Computed values

Q: What does r²SCAN give for Zr3FeAu (space group Fmmm)?
A: The plasma frequency ω_p is 2.07 eV, the Fermi-surface rms average of v_F is 1.85 ×10⁵ m/s, the ρ_0λ product is 23.9 ×10⁻¹⁶ Ω m², the lowest Drude plasma frequency is 1.67 eV, the max. plasma freq. is 2.40 eV and the resistivity–mean free path product along the best axis is 19.2 ×10⁻¹⁶ Ω m².

Q: What does r2SCAN+rVV10 with HSE06 band edges give for Pd (111) on an IrF3 (01-12) substrate (remark: this method failed a lab check: a barrier's change between two metals on one substrate)?
A: The Schottky barrier Φ_n is 2.42 eV and the Schottky barrier Φ_p is 0.81 eV.

Q: What does r²SCAN give for Fr3WH7 (space group Fmm2)?
A: The nearest-neighbour bond length d(W–H) is 1.78 angstrom and the nearest-neighbour bond length d(Fr–H) is 2.96 angstrom.

Task: estimate the r²SCAN result for MgIr2Si (space group Fm-3m).
Answer: electronic density of states at the Fermi level N(E_F) 0.20 per eV per atom

Q: What does r2SCAN+rVV10 give for Na3Tl5I8 (space group R-3m)?
A: The mean Bader charge on sodium atoms is 0.87 e, the mean Bader charge on thallium atoms is 0.58 e and the mean Bader charge on iodine atoms is -0.69 e.

Task: estimate the r²SCAN result for β-selenium tetrachloride.
Answer: lattice parameter a 16.803 angstrom, b lattice parameter 10.146 angstrom, cell length c 15.145 angstrom and β 116.71 degrees

Task: estimate the HSE06 result for barium iron niobate (space group P63/mmc).
Answer: max. abs. magnetic moment per Fe atom (within atomic spheres) 3.99 Bohr magnetons and max. abs. magnetic moment per O atom (within atomic spheres) 0.29 Bohr magnetons

Q: What does HSE06 give for Rb2NaCoH6 (space group P-3m1)?
A: The lattice parameter a is 5.957 angstrom, the cell length c is 5.461 angstrom, the mass per unit volume is 2.562 g cm⁻³, the ⟨d_NN⟩ is 1.888 angstrom, the shortest Rb–X distance (X in the first shell) is 2.826 angstrom and the d_max from Rb to its first coordination shell is 3.009 angstrom.

Task: estimate the r²SCAN result for RuSbS (space group P21/c).
Answer: V_zz(Ru) -7.47 ×10²¹ V/m², η of the EFG at Ru 0.08, Ru quadrupolar coupling constant C_Q (absolute value) 83.1 MHz, position of the highest-frequency peak in the ruthenium NQR spectrum 24.9 MHz, V_zz(Sb) 38.5 ×10²¹ V/m² and η of the EFG at Sb 0.16

Task: estimate the r²SCAN result for the 119Sn Mössbauer spectrum of Sm3Co6Sn5 (space group Immm).
Answer: site-averaged isomer shift δ_IS (CaSnO3 or SnO2 reference) 1.74 mm/s

Task: estimate the r2SCAN+rVV10 result for the random-alloy phase of Pt(Se1−xSx)2 (x = 0.257) (space group P-3m1).
Answer: formation energy from the elements -0.44 eV/atom

Task: estimate the r²SCAN result for Ti5Pt3O (space group P63/mcm).
Answer: reflectivity (450 nm) 52 %, reflectivity (550 nm) 50 %, reflectivity (633 nm) 58 % and reflectivity (650 nm) 58 %

Task: estimate the r²SCAN result for NiLi2Mn2O6 (space group R3) (remark: doubtful).
Answer: m_e* 4.63 m_e

Task: estimate the rMS-RPBEl result for In2Ag4BiSb (space group Amm2).
Answer: N(E) within ~0.4 eV of E_F 0.362 states/eV per atom

Task: estimate the r²SCAN result for NaZn2O(BO3) (space group P21/c).
Answer: cell volume per atom 11.8 Å³/atom

Q: What does HSE06 give for La4HfZr3Ge4 (space group C2/m)?
A: The calculated bandgap is 0.00 eV.